crystal; space group; case; theory; result
orthorhombic NbTaZr2Ge2; Immm; +3% (001) biaxial strain; r²SCAN; "unit-cell parameter a 3.958 Å; cell length b 4.012 Å; c lattice constant 14.69 Å; volumetric mass density 8.563 g/cm3; nearest-neighbor distance averaged over all atoms 2.807 Å; minimum first-shell coordination distance d_min of Nb 2.817 Å"
tetragonal AgPd2Hf2; P4/mbm; -; r²SCAN; "elastic stiffness constant C11 198 GPa; elastic stiffness constant C12 109 GPa; elastic stiffness constant C13 124 GPa; elastic stiffness constant C33 201 GPa; elastic stiffness constant C44 51.3 GPa; elastic stiffness constant C66 59.3 GPa"
triclinic C11H12N2O2; P-1; -; r2SCAN+rVV10; "energy above the convex hull 145 meV/atom; E_coh 4.97 eV atom⁻¹; volumetric mass density 1.46 g/cm3"
Y2MoO5; Pnma; at 600 K; r2SCAN+U; "frequency ω at which the normalized cumulative κL reaches 50% 82 cm⁻¹; frequency ω at which the normalized cumulative κL reaches 90% 205 cm⁻¹"
cubic Cu4MgCa; F-43m; -; r²SCAN; "elastic stiffness constant C11 123 GPa; elastic stiffness constant C12 67.3 GPa; elastic stiffness constant C44 37.5 GPa"
Ni2Pt3Ag; P4/mmm; -; r²SCAN; Fermi-level DOS including spin-orbit effects 0.82 per eV per atom
orthorhombic PtRbCsTe2; Imm2; -; r2SCAN+rVV10; energy separation ΔE to the next valence band 0.32 eV
tetragonal Ca4GeTe4S; I4; -; HSE; computed energy band gap 2.36 eV
triclinic C20H26N4O6; P-1; -; r2SCAN+rVV10 shifted to the HSE06 gap; "direct absorption edge (α = 1 μm⁻¹) 4.84 eV; computed onset–gap separation (E_onset − E_gap) 0.25 eV; direct absorption edge (α = 10 μm⁻¹) 5.35 eV; α_dir(589 nm) 0.00 per μm; theoretical maximum power conversion efficiency of a 0.5 μm thick solar cell from direct absorption 0.0 %"
rhombohedral MgVC2O6; R-3; temp. 300 K; r2SCAN+U; "upper cut-off frequency enclosing 50% of the integrated spectral thermal conductivity κ(ω) for 100 nm grains 150 cm⁻¹; upper cut-off frequency enclosing 90% of the integrated spectral thermal conductivity κ(ω) for 100 nm grains 271 cm⁻¹"
monoclinic VTaMg2O6; P21/m; -; r2SCAN+U; "Néel transition temperature 20 K; TMF 37 K; Weiss temperature θW -24 K; magnon band width 11 meV; highest magnon speed 5.2 km/s; min. magnon speed 0.77 km/s"
tetragonal CrMo4W; P4/mmm; -; r²SCAN; electronic DOS at the Fermi energy 0.48 per eV per atom